Within r2SCAN, BeCrEr3S7 (space group #173) (300 K) is found to have a κL along a of 1.2 W/(m·K), a κph ∥ b of 1.2 W/(m·K) and a κL along c of 2.7 W/(m·K).
Mg7(HPO4)4(PO4)2 (space group P-1) was studied in r2SCAN shifted to the HSE06 gap, where its n∞ equals 1.59, its clamped-ion dielectric permittivity ε(∞) equals 2.53, its refractive index at 589 nm equals 1.60, its long-wavelength refractive-index anisotropy equals 0.031, its birefringence at a wavelength of 589 nm equals 0.032 and its νd equals 90.
CaCdO7V2 (space group #5) was studied in LDA+U (remark: doubtful: it includes the strain energy of another functional's geometry), where its excess enthalpy over a mechanical mixture of C2/m Ca2V2O7 and C2/m Cd2V2O7 equals 2.187 meV/atom.
Within r2SCAN, CaAg2Au8 (space group C2/m) is found to have a N(EF) of 0.25 per eV per atom.